Calculated properties

Q: What does DFT (r2SCAN) give for Al2Pd3Sc3 (P6_3/mcm)?
A: The unscreened free-electron (Drude) plasma energy is 3.56 eV, the lowest of the three principal unscreened plasma energies is 3.05 eV, the lowest volume plasmon energy Ep is 13.21 eV, the plasmonic quality factor −ε1/ε2 at 633 nm is 0.31, the solar absorptance αs (opaque) is 40 % and the daylight transmittance of a 10 nm film is 30 %.